V2Ru4ZnSn (P4/mmm) | HSE | unit cell volume 110.8 Å³ | number of formula units Z 1
FrRb2Br3 (P-3m1) | PET-MAD-S 1.6 (machine-learned potential) | unit cell volume 270.3 Å³ | number of atoms in the cell 6
Sr2Ta2O7 (Fd-3m) | r²SCAN | unit cell volume (88 atoms) 1205 Å³
Ni2IrZnB (P4/mmm) | r²SCAN | unit cell volume (5 atoms) 58.25 Å³
CBrN (Imm2) | HSE06+D3 | unit cell volume 154.3 Å³ | number of atoms in the cell 6
Os5ZnGe4 (P4/mmm) | r²SCAN | unit cell volume 138.3 Å³ | number of formula units Z 1 | volume per atom 13.83 Å³
TaWS3Te (P3m1) | rev-vdW-DF2 | unit cell volume (Z = 1) 121.5 Å³ | volume per atom 20.24 Å³
(As4S4)2(SCl2) (P1) | r2SCAN+D4 | unit cell volume (19 atoms) 522.9 Å³
TiRh3B (Pm-3m) | vdW-DF2 | unit cell volume (Z = 1) 72.62 Å³
Hf4C3N (R-3m) | PET-OMAD-S (machine-learned potential) | unit cell volume (hexagonal axes) 289.1 Å³ | number of formula units Z 3
IrRuRh3Pt2 (Cm) | BEEF-vdW | unit cell volume 205.8 Å³ | number of formula units Z 2
RhInBi (F-43m) | r²SCAN | unit cell volume 273.5 Å³ | number of formula units Z 4
CsB2NbO6 (R-3m) | N12 | unit cell volume (hexagonal axes, Z = 3) 428.5 Å³
YHf3N5 (R3) | r²SCAN | unit cell volume (hexagonal axes) 966.3 Å³ | number of formula units Z 9
SrCu4P3 (P4/mmm) | GGA-PBEsol | unit cell volume (8 atoms) 120.2 Å³
KLiMoN2 (P-4m2) | GGA-PBE | unit cell volume 83.29 Å³ | number of atoms in the cell 5
Ac2C2Te (C2/m) | r²SCAN | unit cell volume (Z = 2) 262.6 Å³
HfWN2 (P-6m2) | PET-OMat-S (machine-learned potential) | unit cell volume 44.07 Å³ | number of atoms in the cell 4
Mo8CrW (P-1) | r²SCAN | unit cell volume (10 atoms) 152.8 Å³ | volume per atom 15.28 Å³
Fr2Tl3Cl5 (C2/m) | r2SCAN+rVV10 | unit cell volume 735.8 Å³ | number of atoms in the cell 20
bismuth magnesium titanate (R3) | r2SCANh | unit cell volume (hexagonal axes, Z = 3) 376.2 Å³
TaOsIr2 (P4/mmm) | GGA-PBE | unit cell volume (4 atoms) 60.36 Å³
In5AlP5Sb (P3m1) | GFN1-xTB (tight binding) | unit cell volume (12 atoms) 318.5 Å³
Li2BaSrP2 (P-3m1) | r²SCAN | unit cell volume 142.7 Å³ | number of formula units Z 1
Rb3Gd2Cl9 (P-3m1) | PBE+U | unit cell volume 477.5 Å³ | number of formula units Z 1
FeCo8 (I4/mmm) | r²SCAN | unit cell volume 199.8 Å³ | number of formula units Z 2
Y2AlO4Cl (Pbcm) | r2SCAN+rVV10 | unit cell volume 443.2 Å³ | number of formula units Z 4 | volume per atom 13.85 Å³
α-lithium nitride | GGA-PBE | unit cell volume (Z = 1) 44.24 Å³ | volume per atom 11.06 Å³
GdTi2Ir2 (Fmmm) | r²SCAN | unit cell volume 386.5 Å³ | number of formula units Z 4 | volume per atom 19.33 Å³
Mo2H (C2/m) | PET-OMAD-S (machine-learned potential) | unit cell volume (Z = 2) 65.70 Å³
Sr5CaZn4 (P4/mmm) | r²SCAN | unit cell volume (10 atoms) 330.4 Å³ | volume per atom 33.04 Å³
Pd3PtGe4 (Pm) | GGA-PBEsol | unit cell volume 127.3 Å³ | number of atoms in the cell 8